Compound, Space group, Method, Result
Se₁₀O₁₉, "Pmc2₁, No. 26", r2SCAN+rVV10, net magnetic moment 0.00 μB/formula unit
aluminum nitride, "I4̄3d, No. 220", DFT (r2SCAN), total magnetic moment per formula unit 0.00 μB